Computed values

Within r²SCAN, Ba2MgO2Cl2 (I4/mmm) is found to have a unit cell volume (14 atoms) of 285.6 Å³.

MoPtCu (P$\bar{6}$m2, #187) was studied in r2SCAN+SOC, where its unit cell volume equals 42.13 Å³ and its number of atoms in the cell equals 3.

Within HSE06, CaSnO3 (R-3) is found to have a unit cell volume (hexagonal axes) of 400.5 Å³ and a number of atoms in the cell of 30.

Cd2Mg5ZnTe8 (Amm2) was studied in PET-OMat-S (machine-learned potential), where its unit cell volume equals 1099 Å³ and its number of formula units Z equals 2.

Within PBE+D3(BJ), the strontium bismuth copper oxide SrBiCuO3 (Cmcm) is found to have a unit cell volume (24 atoms) of 363.6 Å³.

SrIrCuGe$_2$ (I$\bar{4}$m2, #119) was studied in r²SCAN, where its unit cell volume (10 atoms) equals 189.7 Å³.

B$_4$Sb$_3$As (P$\bar{4}$3m, #215) was studied in GGA-PBE, where its unit cell volume (8 atoms) equals 138.0 Å³ and its volume per atom equals 17.25 Å³.

Within GGA-PBEsol, CrMoN$_2$ (Pmm2, #25) is found to have a unit cell volume (Z = 1) of 35.66 Å³.

Within r²SCAN, BaZn11 (I41/amd) is found to have a unit cell volume (48 atoms) of 793.4 Å³.

Within r²SCAN, La$_2$InGe$_2$ (P4/mbm, #127) is found to have a unit cell volume (Z = 2) of 263.8 Å³.

Within LDA, D022 ZrAl3 (I4/mmm) is found to have a unit cell volume (Z = 2) of 135.0 Å³.

Within GGA-PBEsol, Al$_3$AsSb$_2$ (I$\bar{4}$m2, #119) is found to have a unit cell volume of 323.5 Å³, a number of atoms in the cell of 12 and a volume per atom of 26.96 Å³.

Within r²SCAN, IrO3 (R-3c) is found to have a unit cell volume (hexagonal axes, Z = 6) of 255.4 Å³.

MnPdPtCu (F$\bar{4}$3m, #216) was studied in r²SCAN, where its unit cell volume equals 225.0 Å³ and its number of atoms in the cell equals 16.

Within r2SCAN+rVV10, RbCu$_3$Se$_2$ (P$\bar{3}$m1, #164) is found to have a unit cell volume of 156.6 Å³, a number of atoms in the cell of 6 and a volume per atom of 26.10 Å³.

TaSF$_2$ (P4/mmm, #123) was studied in PET-MAD-S 1.6 (machine-learned potential), where its unit cell volume equals 77.29 Å³ and its number of formula units Z equals 1.